Computed values

[r2SCAN+rVV10] Pnma YAlO3(110) on P63/mmc Ti(0001), which rearranged (remark: an idealized interface; this method failed its lab check): high-frequency (clamped-ion) inverse interface capacitance = -1.4 m²/F, frozen-ion interfacial contribution to the equivalent oxide thickness = -0.5 angstrom